Ir(111)/CaGa₄O₇(100) interface by r2SCAN+rVV10 (remark: this method failed a lab check: work of separation) → work of separation W_sep 1.96 J/m2
Ti₃Pt₃Al₂ (space group P6₃/mcm) by r2SCAN → optical absorption per unit volume of a small spherical particle in water between 400 and 700 nm 14 μm²/μm³, optical absorption per unit volume of a small spherical particle in water between 700 and 1350 nm 3.8 μm²/μm³
Ti2Ni (space group I4/mcm) by LDA (VWN) → electronic density of states near the Fermi level (within about 0.2 eV) 1.549 states/eV per atom
Ag₃SbS₄ (space group Pmn2₁) by r2SCANh → magnetic moment 0.00 μ_B/atom
Pt2Te3 (space group R-3m) by r2SCAN+rVV10 → absorptive part of the interband relative permittivity at 3 eV 12, absorptive part of the interband relative permittivity at 5 eV 7.6
Hf4V2Al3C3 (space group C2/c) by r2SCAN → mean atomic volume 14.8 Å³ per atom
Sr₂CaPd₆PtB₂ (space group R3̄m) by r2SCAN → worst-axis ρ_0λ 56.5 ×10⁻¹⁶ Ω m²
ErVO4 (space group I41/amd) by rVV10 (remark: 4f levels left out) → computed band gap 2.78 eV